First-principles data

[r²SCAN] Zn2Hg2CdSe5 (I-4m2): hole conductivity effective mass (directional harmonic mean) = 0.129 mₑ
[r2SCAN+rVV10] InAu2SbSe4 (P1), T = 300 K: lattice thermal conductivity along the a axis within a single 100 nm grain = 0.34 W m-1 K-1, κ_L along b in a single 100 nm grain = 0.45 W m-1 K-1, κ_L along c in a single 100 nm grain = 0.42 W m-1 K-1
[r2SCAN+rVV10] Fd-3m Y2Ti2O7(110) on Cmcm MgTi2O5(001): work of separation (WoS) = 1.36 J/m^2, d_min (film–substrate) = 1.91 Å, interfacial dipole energy = -1.03 eV
[r²SCAN] SrAu (P21/m): volume-normalised absorption cross-section of a small spherical particle in water over 400–700 nm = 36 μm²/μm³, volume-normalised absorption cross-section of a small spherical particle in water over 700–1350 nm = 7.2 μm²/μm³
[r2SCAN+U] UCrAcO6 (P-31c): magnitude of m_s(Cr) with SOC = 2.41 Bohr magnetons
[WC] Ca3Zn3BiAs2H3 (R3): computed VBM–CBM gap = 0.98 eV
[r2SCAN+rVV10] LaBaS2 (R-3m): reflection dip wavelength λ_dip = 480 nm, reflectance at the dip = 5 %
[r2SCAN+rVV10 with HSE06 band edges] Al2MgSe4 (R-3m), selenium vacancy (V_Se), Wyckoff position 6c at (0, 0, 0.3) (remark: further charges may be stable): 0–0 transition energy for electron capture starting from charge state +1 = 1.23 eV, relaxation energy E_rel (electron capture, initial charge +1) = 0.91 eV, mean phonon energy E_ph for capture of an electron by the +1 charge state = 27 meV, lower bound on the Huang–Rhys factor S for electron capture in charge state +1 = 33.7, classical barrier height E_b for radiationless electron capture at defect charge +1 = 0.03 eV